We ran r2SCAN on MnNbTaW (P4mm, no. 99) and found that its second-order elastic constant C11 is 397 GPa, its second-order elastic constant C12 is 177 GPa, its second-order elastic constant C13 is 157 GPa, its second-order elastic constant C33 is 410 GPa, its second-order elastic constant C44 is 71.5 GPa and its second-order elastic constant C66 is 70.5 GPa.